Computed values

Ir1 Ni5 (Amm2, orthorhombic) was studied in hybrid DFT (HSE06), where its net magnetic moment per f.u. equals 5.38 Bohr magnetons.

K2 O17 Ti6 V2 (C2/m, monoclinic) was studied in DFT (r2SCAN) (remark: another spin order may be lower), where its net magnetic moment per f.u. equals 2.00 Bohr magnetons.

chromium(II) bromide (P-3m1, trigonal) was studied in rev-vdW-DF2 (remark: another spin order may be lower), where its net magnetic moment per f.u. equals 4.00 Bohr magnetons.

Within r2SCAN+rVV10, marcasite-type ruthenium ditelluride (Pnnm, orthorhombic) is found to have a net magnetic moment per f.u. of 0.00 Bohr magnetons.

Within DFT (PBEsol), Co1 Ni1 Pd4 (P4/nmm, tetragonal) (remark: another spin order may be lower) is found to have a net magnetic moment per f.u. of 4.19 Bohr magnetons.

Al2 Si4 Ta3 (C2, monoclinic) was studied in DFT (r2SCAN), where its net magnetic moment per f.u. equals 0.00 Bohr magnetons.

Bi1 Ir1 O8 Sc2 (Cmmm, orthorhombic) was studied in DFT (r2SCAN), where its net magnetic moment per f.u. equals 0.00 Bohr magnetons.

Within DFT (r2SCAN), Ga5 Ti4 Zn1 (P4/m, tetragonal) is found to have a net magnetic moment per f.u. of 0.00 Bohr magnetons.

F6 Ni1 Tl1 (P-1, triclinic) was studied in PBE+U, where its net magnetic moment per f.u. equals 1.00 Bohr magnetons.

Within r2SCAN+D4, rhombohedral yttrium oxyfluoride (R-3m, rhombohedral) is found to have a net magnetic moment per f.u. of 0.00 Bohr magnetons.

Within DFT (r2SCAN), Li10Hf2MoN8 (P21) is found to have a net magnetic moment per f.u. of 0.00 Bohr magnetons.

Within DFT (r2SCAN), ScGeS3 (R-3) is found to have a net magnetic moment per f.u. of 0.00 Bohr magnetons.

nickel tantalate (P42/mnm, tetragonal) was studied in DFT (r2SCAN), where its net magnetic moment per f.u. equals 0.00 Bohr magnetons.

CsAuHg (P-6m2) was studied in optB86b-vdW, where its net magnetic moment per f.u. equals 0.00 Bohr magnetons.

Within BEEF-vdW, Ga1 Ge1 Mn1 (P4/nmm, tetragonal) (remark: other calculations of this phase find no net moment) is found to have a net magnetic moment per f.u. of 2.21 Bohr magnetons.

Pu4 S1 Se3 (Pm-3m, cubic) was studied in PBEsol+SOC (remark: another spin order may be lower), where its net magnetic moment per f.u. equals 20.14 Bohr magnetons.